Q: What does r²SCAN+rVV10 give for RaPdCl$_5$ (space group Immm)?
A: The magnetic moment is 0.00 μB/atom.

Task: estimate the r²SCAN result for La2C2N (space group C2/m).
Answer: magnetic moment 0.00 μB/atom